Computed values

Crystal & Symmetry & Method & Remark & Result \\
\hline
WRe3C2 & Pmn21 & r²SCAN & - & total spin moment per formula unit 0.00 μB \\
Zr2Cu5 & R-3m & r²SCAN & - & magnetic moment 0.00 μB per formula unit \\
MgC4O4 & C2/m & r²SCAN & - & total spin moment per formula unit 0.00 μB \\
Cs16Hg7BeI8Br24 & Cm & HSEsol & - & net moment per formula unit 0.00 μB \\
RbTlIn2Se4 & I422 & r2SCAN+rVV10 & - & magnetic moment 0.00 μB per formula unit \\
Cs2Mg2RhSb3O12 & P-4 & GGA-PBEsol & - & magnetic moment per formula unit 0.00 μB \\
AgICl4 & C2/c & GGA-PBE & - & net magnetic moment 0.00 μB/formula unit \\
CdIn4As4Se & R3m & r2SCAN+rVV10 & - & total magnetic moment 0.00 μB per formula unit \\
Sc2Ge2Te5 & P21/m & r2SCAN+rVV10 & - & magnetic moment 0.00 μB/formula unit \\
TaCrC2 & P4/mmm & GGA-PBE & another spin order may be lower & net magnetic moment 2.17 μB/formula unit \\
Rb2MoS4 & Pnma & r2SCAN+rVV10 & - & total magnetic moment 0.00 μB per formula unit \\
cubic Laves phase TiCo2 & - & LDA (VWN) & - & net moment 0.00 μB/formula unit \\
LaNiGe & P63/mmc & r²SCAN & - & net moment 0.00 μB/formula unit \\
Ni3Fe & Pmmn & GGA-PBE & - & total spin moment 4.64 μB per formula unit \\
BaCaNi4P4 & P4/mmm & GGA-PBEsol & - & total magnetic moment 0.00 μB per formula unit \\
Rb2Ag2SnTe4 & Ibam & r2SCAN+rVV10 & - & magnetic moment 0.00 μB per formula unit \\
NbMnB3 & Cmcm & GGA-PBEsol & - & magnetic moment 0.00 μB per formula unit \\
Gd2Mn2O7 & C2/m & PBEsol+SOC & another spin order may be lower & net magnetisation 19.90 μB per formula unit \\
CaMgMn4O10 & Amm2 & vdW-DF-cx & not the ground state & net magnetic moment 11.44 μB per formula unit \\
Y4ZrN5 & I4/m & LDA & - & total magnetic moment 0.00 μB/formula unit \\
Co3Ag2Cu & C2/m & rev-vdW-DF2 & another spin order may be lower & net magnetisation 4.78 μB per formula unit \\
MnTa3S6 & P6322 & r²SCAN & - & total spin moment 4.37 μB/formula unit \\
Sc3CuAl3 & Imm2 & r²SCAN & - & magnetic moment 0.76 μB/formula unit \\
UPd2Si2 & I4/mmm & r²SCAN & - & magnetic moment 0.00 μB/formula unit \\
K3Ba5Pt4Zn3C12P & P3m1 & r2SCAN+rVV10 & - & magnetic moment 0.00 μB per formula unit \\
HfSn3O8 & Pmmm & r²SCAN & - & total magnetic moment 0.00 μB/formula unit \\
Cs2Ir5O10 & C2/m & r²SCAN & the magnetic order is undecided & magnetic moment per formula unit 2.99 μB \\
BaSn3 & P63/mmc & r²SCAN & - & total magnetic moment per formula unit 0.00 μB \\
Cd3Te2F2 & P42/nmc & r2SCAN+rVV10 & - & net magnetic moment 0.00 μB per formula unit \\
SnTaO3F & Pna21 & r²SCAN & - & magnetic moment per formula unit 0.00 μB \\
YCo2ScO6 & P31m & r²SCAN & - & net magnetisation 0.66 μB per formula unit \\
BaAuP & P63/mmc & HSE06 & - & total magnetic moment 0.00 μB/formula unit \\